{"formula": "rock-salt CrN", "sg": "Fm-3m", "xc": "r2SCAN meta-GGA", "mean linear thermal expansion (100 K) [ppm/K]": 1.3, "mean linear thermal expansion (200 K) [ppm/K]": 4.1, "mean linear thermal expansion (300 K) [ppm/K]": 5.8, "mean linear thermal expansion (400 K) [ppm/K]": 6.7, "mean linear thermal expansion (500 K) [ppm/K]": 7.2, "mean linear thermal expansion (700 K) [ppm/K]": 7.7, "observed": "CrN (Fm-3m): linear thermal expansion coefficient 9.4 10⁻⁶/K (film, arc evaporation PVD coating)"}
{"formula": "Cu7Ag", "sg": "Fm-3m", "xc": "r2SCAN meta-GGA", "mean linear thermal expansion (1000 K) [ppm/K]": 16.9}
{"formula": "zinc-blende InAs", "sg": "F-43m", "xc": "r2SCAN+rVV10", "mean linear thermal expansion (1000 K) [ppm/K]": 5.4, "mean linear thermal expansion (1300 K) [ppm/K]": 5.4}
{"formula": "TaPd", "sg": "P4/nmm", "xc": "r2SCAN meta-GGA", "mean linear thermal expansion (1000 K) [ppm/K]": 7.6, "mean linear thermal expansion (1300 K) [ppm/K]": 7.7}
{"formula": "V3B2", "sg": "P4/mbm", "xc": "r2SCAN meta-GGA", "mean linear thermal expansion (100 K) [ppm/K]": 1.3, "mean linear thermal expansion (200 K) [ppm/K]": 3.8, "mean linear thermal expansion (300 K) [ppm/K]": 5.3, "mean linear thermal expansion (400 K) [ppm/K]": 6.1, "mean linear thermal expansion (500 K) [ppm/K]": 6.6, "mean linear thermal expansion (700 K) [ppm/K]": 7.0}
{"formula": "Cu2InGaSe4", "sg": "I-4", "xc": "r2SCAN meta-GGA", "mean linear thermal expansion (100 K) [ppm/K]": 5.4, "mean linear thermal expansion (200 K) [ppm/K]": 8.6, "mean linear thermal expansion (300 K) [ppm/K]": 9.4, "mean linear thermal expansion (400 K) [ppm/K]": 9.7, "mean linear thermal expansion (500 K) [ppm/K]": 9.8, "mean linear thermal expansion (700 K) [ppm/K]": 10.0}
{"formula": "delafossite CoPdO2", "sg": "R-3m", "xc": "r2SCAN+U", "mean linear thermal expansion (100 K) [ppm/K]": 2.3, "mean linear thermal expansion (200 K) [ppm/K]": 4.4, "mean linear thermal expansion (300 K) [ppm/K]": 5.9, "mean linear thermal expansion (400 K) [ppm/K]": 6.8, "mean linear thermal expansion (500 K) [ppm/K]": 7.3, "mean linear thermal expansion (700 K) [ppm/K]": 7.8}
{"formula": "Mg3Mo2Al18", "sg": "Fd-3m", "xc": "r2SCAN meta-GGA", "mean linear thermal expansion (1000 K) [ppm/K]": 14.0, "mean linear thermal expansion (1300 K) [ppm/K]": 14.0}
{"formula": "Pt2Si", "sg": "I4/mmm", "xc": "r2SCAN meta-GGA", "mean linear thermal expansion (100 K) [ppm/K]": 5.2, "mean linear thermal expansion (200 K) [ppm/K]": 7.4, "mean linear thermal expansion (300 K) [ppm/K]": 8.2, "mean linear thermal expansion (400 K) [ppm/K]": 8.5, "mean linear thermal expansion (500 K) [ppm/K]": 8.7, "mean linear thermal expansion (700 K) [ppm/K]": 8.8}